DFT results

Ag2 Cd1 Ge1 S3 Se1 (Cm) / r2SCAN+rVV10 / largest longitudinal-mode acousto-optic figure of merit: 32.22 10⁻¹⁵ s³/kg / highest value of the Brillouin figure n⁷p²/(ρv): 663.4 10⁻⁹ m² s/kg / pressure coefficient of the mean refractive index: -1.01 10⁻³ per GPa / highest photoelastic stress coefficient: 76.7 per TPa
Ir3 Ru1 (Pm-3m) / DFT-r2SCAN / ρ(300 K): 6 uOhm cm
Mo2RhCo (Pmmm) / PET-MAD-S 1.6 (machine-learned potential) / atomic volume: 14 A^3/atom
Mg8RhIn2 (Immm) / DFT-r2SCAN / distance between the nearest magnesium and rhodium atoms: 2.60 angstrom / distance between the nearest magnesium and indium atoms: 2.97 angstrom / shortest Mg–Mg bond length: 2.99 angstrom
Ag1 Au3 La4 (Pm) / DFT-r2SCAN / C44: 22.8 GPa / C55: 12.2 GPa / C66: 24.0 GPa / C15: -0.1 GPa / C25: 0.4 GPa / C35: -0.6 GPa
Cu1 O6 Sb1 Te1 (P-31c) / r2SCAN+U / atomic volume: 12 A^3/atom
Al3 As3 In1 Sb1 (Cm) / r2SCAN+D3(BJ) / calculated minimum direct energy gap: 1.219 eV
Hf2 Mo1 Zn1 (P4/mmm) / DFT-r2SCAN / wavelength of the dip in R(λ): 510 nm / reflectivity at the dip wavelength: 44 %
Ag3 Bi4 O12 (Im-3) / DFT-r2SCAN / number of 2p electrons per oxygen atom in filled states: 4.9 / O 2p-band center vs. EF (occupied states): -3.27 eV
S1 V1 (Cmcm) / DFT-r2SCAN / calculated density: 4.32 g/cc / formation energy with respect to competing phases: 62 meV per atom / E_coh: 5.07 eV per atom; vs experiment: S1 V1 (phase not stated): density 4.89 g/cm³
Au1 Ba3(110) (Cmcm), 12.6 Å thick layer / TM / workfunction: 2.4 eV
Cu2 Ga3 Sr2 (C2/m) / DFT-r2SCAN / density of states at the Fermi energy: 0.36 per eV per atom
Cu2 O5 Y2 (Pnma) / DFT-HSE06 / calculated smallest valence-to-conduction band separation at the same k-point: 2.49 eV
Ag1 Ge2 Na5 S7 (C2/c) / DFT-r2SCAN / average Bader volume of Na: 10.0 Å3 / average Bader volume of Ag: 25.1 Å3 / average Bader volume of Ge: 12.8 Å3 / average Bader volume of S: 33.7 Å3
chalcopyrite MgSiAs2 (I-42d) / DFT-PBEsol / atomic volume: 23 A^3/atom
Mn2 N1 Pd1 (Pmmn) / DFT-r2SCAN / distance between the nearest manganese and nitrogen atoms: 2.02 angstrom / distance between the nearest manganese and palladium atoms: 2.67 angstrom
Ga2 Se1 Te3 Zn1 (P1), hole-type charge carriers / r2SCAN + spin-orbit coupling / S at carrier concentration 1e+18 cm⁻³ and T = 900 K: 630 μV/K / S at carrier concentration 1e+19 cm⁻³ and T = 900 K: 435 μV/K / S at carrier concentration 1e+20 cm⁻³ and T = 900 K: 253 μV/K / S at carrier concentration 1e+21 cm⁻³ and T = 900 K: 112 μV/K
Bi4 Sr3 Zn2 (C2/m) / r2SCAN+rVV10 / number of 3d electrons per zinc atom in filled states: 10 / Zn 3d-band center vs. EF (occupied states): -7.37 eV / number of 6s electrons per bismuth atom in filled states: 1.8 / Bi 6s-band center vs. EF (occupied states): -10.78 eV / number of 6p electrons per bismuth atom in filled states: 4.4 / Bi 6p-band center vs. EF (occupied states): -2.10 eV
Ti4NiAl11 (P4mm) / DFT-r2SCAN / average Bader volume of Ti: 11.9 Å3 / average Bader volume of Ni: 17.9 Å3 / average Bader volume of Al: 16.2 Å3
Ba1 Ca2 N4 W1 (Pbca) / DFT-r2SCAN / formation enthalpy: -1.2 eV per atom
Ag4Au3Ge (Immm) / DFT-r2SCAN / calculated band-gap energy (incl. SOC): 0.00 eV
V2Co9Ga (P4/mmm) / DFT-r2SCAN / bulk modulus B0: 206 GPa
Rh3PtGe4 (Pm) / DFT-r2SCAN / average imaginary part of the interband relative permittivity (800–2500 nm): 12
Au1 Cu2 (I4₁/amd) / DFT-PBEsol / atomic volume: 13 A^3/atom